First-principles data

MgGeN2 [I-42d] was studied in DFT (r2SCAN), where its band center of the strongest IR absorption equals 604 cm^-1, its IIR of the strongest band equals 1658 km/mol, its total infrared intensity equals 3605 km/mol and its highest polar longitudinal optical phonon frequency equals 818 cm^-1.